| compound | space group | theory | remark | result |
|---|---|---|---|---|
| S3SbSc | P21/m | r²SCAN | - | magnetic moment per formula unit 0.00 μB |
| Ba2Ge3Pt | P6/mmm | r²SCAN | - | net magnetic moment 0.00 μB per formula unit |
| Cl6FrMo | C2/c | r2SCAN+U+rVV10 | - | net moment 1.00 μB/formula unit |
| Nd2PdO4 | I4/mmm | r²SCAN | 4f moments left out | total magnetic moment per formula unit 0.00 μB |
| B2Co2Y | I4/mmm | r²SCAN | - | total spin moment per formula unit 0.00 μB |
| FeAu5 | C2/m | SCAN+rVV10 | other calculations of this phase find no net moment | net magnetic moment 3.29 μB/formula unit |
| InGaPb2 | P2/c | r²SCAN | - | net magnetic moment 0.00 μB/formula unit |
| SrHgCl4 | I-42m | r2SCAN+rVV10 | - | magnetic moment 0.00 μB per formula unit |